DFT results

Task: estimate the r²SCAN result for Ti2VNi [P4/mmm, #123].
Answer: mean Bader charge on titanium atoms 1.00 e, mean Bader charge on vanadium atoms -0.55 e and mean Bader charge on nickel atoms -1.46 e

Task: estimate the r²SCAN result for W2Zn9Ga3 [P-3m1, #164].
Answer: mean Bader charge on tungsten atoms 0.05 e, mean Bader charge on zinc atoms 0.01 e and mean Bader charge on gallium atoms -0.07 e